Simulation summary

triclinic MoTlH2Cl8 in P-1, no. 2 by r2SCAN+U+rVV10 → principal EFG component Vzz at the H site 2.03 ×10²¹ V/m², H quadrupolar asymmetry parameter ηQ 0.02, size of the H NMR quadrupolar coupling CQ 0.140 MHz, highest H NQR frequency 0.106 MHz
hexagonal Zn3Ir2NiLa3 in P-62m, no. 189 by r²SCAN → principal EFG component Vzz at the La site 4.29 ×10²¹ V/m², size of the La NMR quadrupolar coupling CQ 21.4 MHz, highest La NQR frequency 4.42 MHz, principal EFG component Vzz at the Ni site 1.10 ×10²¹ V/m², Ni quadrupolar asymmetry parameter ηQ 0.00
monoclinic MoAgO3F in P21/m, no. 11 by r²SCAN → principal EFG component Vzz at the Ag site -2.97 ×10²¹ V/m², Ag quadrupolar asymmetry parameter ηQ 0.75, principal EFG component Vzz at the Mo site 10.2 ×10²¹ V/m², Mo quadrupolar asymmetry parameter ηQ 0.75, size of the Mo NMR quadrupolar coupling CQ 5.41 MHz, highest Mo NQR frequency 1.49 MHz
Y2ZrPt9 in P4/mmm by r²SCAN → principal EFG component Vzz at the Y site 0.48 ×10²¹ V/m², Y quadrupolar asymmetry parameter ηQ 0.00, principal EFG component Vzz at the Zr site -1.23 ×10²¹ V/m², Zr quadrupolar asymmetry parameter ηQ 0.00, size of the Zr NMR quadrupolar coupling CQ 5.25 MHz, highest Zr NQR frequency 1.58 MHz
Y5MgAg4 in P4/mmm by r²SCAN → principal EFG component Vzz at the Mg site 0.10 ×10²¹ V/m², Mg quadrupolar asymmetry parameter ηQ 0.00, size of the Mg NMR quadrupolar coupling CQ 0.502 MHz, highest Mg NQR frequency 0.151 MHz
tetragonal NiThAs in I41md, no. 109 by r²SCAN → principal EFG component Vzz at the Th site 2.22 ×10²¹ V/m², Th quadrupolar asymmetry parameter ηQ 0.37, size of the Th NMR quadrupolar coupling CQ 167 MHz, highest Th NQR frequency 48.7 MHz, principal EFG component Vzz at the Ni site 3.37 ×10²¹ V/m², Ni quadrupolar asymmetry parameter ηQ 0.09
monoclinic CeRaCl4 in C2/c, no. 15 by r2SCAN+U → principal EFG component Vzz at the Ra site 15.1 ×10²¹ V/m², Ra quadrupolar asymmetry parameter ηQ 0.35
tetragonal InGe2TaO8 in I-4m2, no. 119 by r²SCAN → principal EFG component Vzz at the In site 13.4 ×10²¹ V/m², In quadrupolar asymmetry parameter ηQ 0.00, size of the In NMR quadrupolar coupling CQ 251 MHz, highest In NQR frequency 41.8 MHz, principal EFG component Vzz at the Ta site 13.5 ×10²¹ V/m², Ta quadrupolar asymmetry parameter ηQ 0.00
rhombohedral Al3Ru4Si in R-3m, no. 166 by r²SCAN → principal EFG component Vzz at the Si site -0.61 ×10²¹ V/m², Si quadrupolar asymmetry parameter ηQ 0.00
orthorhombic Ru2LaGeC in Cmcm, no. 63 by r²SCAN → principal EFG component Vzz at the La site -4.45 ×10²¹ V/m², La quadrupolar asymmetry parameter ηQ 0.61, size of the La NMR quadrupolar coupling CQ 22.2 MHz, highest La NQR frequency 4.57 MHz, principal EFG component Vzz at the Ru site -6.05 ×10²¹ V/m², Ru quadrupolar asymmetry parameter ηQ 0.64
monoclinic Ni2MgAs2 in C2/m, no. 12 by r²SCAN → principal EFG component Vzz at the Mg site -1.57 ×10²¹ V/m², Mg quadrupolar asymmetry parameter ηQ 0.50, size of the Mg NMR quadrupolar coupling CQ 7.56 MHz, highest Mg NQR frequency 2.17 MHz, principal EFG component Vzz at the Ni site -1.59 ×10²¹ V/m², Ni quadrupolar asymmetry parameter ηQ 0.78
hexagonal Pd8YBaB2 in P6/mmm, no. 191 by r²SCAN → principal EFG component Vzz at the Ba site 7.67 ×10²¹ V/m², Ba quadrupolar asymmetry parameter ηQ 0.00, size of the Ba NMR quadrupolar coupling CQ 43.8 MHz, highest Ba NQR frequency 21.9 MHz, principal EFG component Vzz at the Y site 8.15 ×10²¹ V/m², Y quadrupolar asymmetry parameter ηQ 0.00
monoclinic Cr3MnLi4O8 in C2/m, no. 12 by r2SCAN+U → principal EFG component Vzz at the Mn site -5.22 ×10²¹ V/m², Mn quadrupolar asymmetry parameter ηQ 0.20, size of the Mn NMR quadrupolar coupling CQ 41.6 MHz, highest Mn NQR frequency 12.4 MHz
kawazulite (Bi2Te2Se) by r2SCAN+rVV10 → principal EFG component Vzz at the Se site 3.16 ×10²¹ V/m², Se quadrupolar asymmetry parameter ηQ 0.00
tetragonal Heusler MnRh2Sb by r²SCAN → principal EFG component Vzz at the Sb site -4.00 ×10²¹ V/m², Sb quadrupolar asymmetry parameter ηQ 0.00, size of the Sb NMR quadrupolar coupling CQ 52.5 MHz, highest Sb NQR frequency 15.8 MHz
LiFe3Cl8 in C2/m by r2SCAN+U+rVV10 → principal EFG component Vzz at the Li site -0.013 ×10²¹ V/m², Li quadrupolar asymmetry parameter ηQ 0.36, size of the Li NMR quadrupolar coupling CQ 0.012 MHz, highest Li NQR frequency 0.006 MHz
Ag5Al2 in P-1 by r²SCAN → principal EFG component Vzz at the Al site 0.48 ×10²¹ V/m², Al quadrupolar asymmetry parameter ηQ 0.53, size of the Al NMR quadrupolar coupling CQ 1.69 MHz, highest Al NQR frequency 0.482 MHz
tetragonal AlY5Si2 in I4/mcm, no. 140 by r²SCAN → principal EFG component Vzz at the Al site 0.16 ×10²¹ V/m², Al quadrupolar asymmetry parameter ηQ 0.00, size of the Al NMR quadrupolar coupling CQ 0.555 MHz, highest Al NQR frequency 0.166 MHz, principal EFG component Vzz at the Si site 2.86 ×10²¹ V/m², Si quadrupolar asymmetry parameter ηQ 0.32
monoclinic InNa2K3O4 in P21/c, no. 14 by r²SCAN → principal EFG component Vzz at the In site 3.76 ×10²¹ V/m², In quadrupolar asymmetry parameter ηQ 0.97, size of the In NMR quadrupolar coupling CQ 70.1 MHz, highest In NQR frequency 10.7 MHz
tetragonal RuRhO4 in I41md, no. 109 by r²SCAN → principal EFG component Vzz at the Rh site -5.32 ×10²¹ V/m², Rh quadrupolar asymmetry parameter ηQ 0.77, principal EFG component Vzz at the Ru site 13.7 ×10²¹ V/m², Ru quadrupolar asymmetry parameter ηQ 0.56, size of the Ru NMR quadrupolar coupling CQ 152 MHz, highest Ru NQR frequency 43.2 MHz
hexagonal Ga2Cu2ZrY in P-6m2, no. 187 by r²SCAN → principal EFG component Vzz at the Cu site 3.76 ×10²¹ V/m², Cu quadrupolar asymmetry parameter ηQ 0.00, size of the Cu NMR quadrupolar coupling CQ 20.0 MHz, highest Cu NQR frequency 10.0 MHz, principal EFG component Vzz at the Ga site 9.81 ×10²¹ V/m², Ga quadrupolar asymmetry parameter ηQ 0.00
orthorhombic GaOsThY in Amm2, no. 38 by r²SCAN → principal EFG component Vzz at the Y site 4.53 ×10²¹ V/m², Y quadrupolar asymmetry parameter ηQ 0.85
BaAu4SnSb2 in P4/mmm by r2SCAN+rVV10 → principal EFG component Vzz at the Ba site -4.10 ×10²¹ V/m², Ba quadrupolar asymmetry parameter ηQ 0.00, size of the Ba NMR quadrupolar coupling CQ 23.4 MHz, highest Ba NQR frequency 11.7 MHz, principal EFG component Vzz at the Sb site 19.5 ×10²¹ V/m², Sb quadrupolar asymmetry parameter ηQ 0.00
tetragonal ZnRh2NiC in P4/mmm, no. 123 by r²SCAN → principal EFG component Vzz at the Zn site -2.06 ×10²¹ V/m², Zn quadrupolar asymmetry parameter ηQ 0.00, size of the Zn NMR quadrupolar coupling CQ 6.09 MHz, highest Zn NQR frequency 1.83 MHz, principal EFG component Vzz at the C site -0.14 ×10²¹ V/m², C quadrupolar asymmetry parameter ηQ 0.00